DFT results

MoNiP2 in P63/mmc, No. 194
functional: r2SCAN + SOC
remark: The undoped crystal's own electrons and holes change the coefficient by 10 μV/K or more up to 10²¹ per cm³ at 300 K, up to 10²¹ at 600 K and up to 10²¹ at 900 K, and the second set's often at heavier doping and lower temperature too. Those values, of which some even have their sign reversed, hang on the overlap, and on giving electrons and holes the same relaxation time. r2SCAN can close a real gap. HSE06 gives these bands no gap
σ/τ at zero doping and T = 300 K: 230 ×10¹⁸ per Ω m s
σ/τ at zero doping and T = 600 K: 230 ×10¹⁸ per Ω m s
σ/τ at zero doping and T = 900 K: 240 ×10¹⁸ per Ω m s

La5GaSe8 in I-4
functional: r2SCAN + SOC
σ_a/τ (undoped, 900 K): 0.0019 ×10¹⁸ per Ω m s
σ_c/τ (undoped, 900 K): 0.00061 ×10¹⁸ per Ω m s

CaCuSb in P63/mmc
functional: r2SCAN + SOC
remark: The undoped crystal's own electrons and holes change the coefficient by 10 μV/K or more up to 10¹⁹ per cm³ at 300 K, up to 10²⁰ at 600 K and up to 10²⁰ at 900 K, and the second set's often at heavier doping and lower temperature too. Those values, of which some even have their sign reversed, hang on the overlap, and on giving electrons and holes the same relaxation time. r2SCAN can close a real gap. HSE06 gives these bands a gap of 0.11 eV
σ_a/τ (undoped, 300 K): 7.8 ×10¹⁸ per Ω m s
σ_a/τ (undoped, 600 K): 13 ×10¹⁸ per Ω m s
σ_a/τ (undoped, 900 K): 20 ×10¹⁸ per Ω m s
σ_c/τ (undoped, 300 K): 2.1 ×10¹⁸ per Ω m s
σ_c/τ (undoped, 600 K): 3.8 ×10¹⁸ per Ω m s
σ_c/τ (undoped, 900 K): 6.3 ×10¹⁸ per Ω m s

LaAs2P in Pm, No. 6
functional: HSE06 + SOC
σ/τ at zero doping and T = 300 K: 1.7 ×10¹⁸ per Ω m s
σ/τ at zero doping and T = 600 K: 4.9 ×10¹⁸ per Ω m s
σ/τ at zero doping and T = 900 K: 9.6 ×10¹⁸ per Ω m s

SrB2C2 in I4/mcm, No. 140
functional: r2SCAN + SOC
remark: The undoped crystal's own electrons and holes change the coefficient by 10 μV/K or more up to 10¹⁸ per cm³ at 600 K and up to 10¹⁹ at 900 K, and the second set's often at heavier doping and lower temperature too. Those values hang on the gap, and on giving electrons and holes the same relaxation time. r2SCAN usually makes a gap too narrow. HSE06 gives these bands a gap of 0.85 eV
σ_a/τ (undoped, 300 K): 0.00010 ×10¹⁸ per Ω m s
σ_a/τ (undoped, 600 K): 0.061 ×10¹⁸ per Ω m s
σ_a/τ (undoped, 900 K): 0.70 ×10¹⁸ per Ω m s
σ_c/τ (undoped, 300 K): 4.6e-05 ×10¹⁸ per Ω m s
σ_c/τ (undoped, 600 K): 0.029 ×10¹⁸ per Ω m s
σ_c/τ (undoped, 900 K): 0.33 ×10¹⁸ per Ω m s

LaMgGa in P-62m
functional: r2SCAN + SOC
remark: The undoped crystal's own electrons and holes change the coefficient by 10 μV/K or more up to 10²⁰ per cm³ at 300 K, up to 10²¹ at 600 K and up to 10²¹ at 900 K, and the second set's often at heavier doping and lower temperature too. Those values, of which some even have their sign reversed, hang on the overlap, and on giving electrons and holes the same relaxation time. r2SCAN can close a real gap. HSE06 gives these bands no gap
σ/τ at zero doping and T = 300 K: 23 ×10¹⁸ per Ω m s
σ/τ at zero doping and T = 600 K: 28 ×10¹⁸ per Ω m s
σ/τ at zero doping and T = 900 K: 36 ×10¹⁸ per Ω m s

In2TeSe2 in C2/m, No. 12
functional: HSE06 + SOC
intrinsic conductivity normalised by the scattering time τ along the axis of highest σ at 600 K: 0.0020 ×10¹⁸ per Ω m s
intrinsic conductivity normalised by the scattering time τ along the axis of highest σ at 900 K: 0.070 ×10¹⁸ per Ω m s
second-largest principal value of intrinsic σ/τ at 600 K: 0.00056 ×10¹⁸ per Ω m s
second-largest principal value of intrinsic σ/τ at 900 K: 0.018 ×10¹⁸ per Ω m s
relaxation-time-normalized conductivity at 600 K (undoped, third-highest principal value): 0.00051 ×10¹⁸ per Ω m s
relaxation-time-normalized conductivity at 900 K (undoped, third-highest principal value): 0.016 ×10¹⁸ per Ω m s

LaCoC2 in Cc, No. 9
functional: r2SCAN + SOC
remark: The undoped crystal's own electrons and holes change the coefficient by 10 μV/K or more up to 10²⁰ per cm³ at 300 K, up to 10²¹ at 600 K and up to 10²¹ at 900 K, and the second set's often at heavier doping and lower temperature too. Those values, of which some even have their sign reversed, hang on the gap, and on giving electrons and holes the same relaxation time. r2SCAN usually makes a gap too narrow. HSE06 gives these bands a gap of 0.31 eV
relaxation-time-normalized conductivity at 300 K (undoped, third-highest principal value): 1.7 ×10¹⁸ per Ω m s
relaxation-time-normalized conductivity at 600 K (undoped, third-highest principal value): 4.2 ×10¹⁸ per Ω m s
relaxation-time-normalized conductivity at 900 K (undoped, third-highest principal value): 6.6 ×10¹⁸ per Ω m s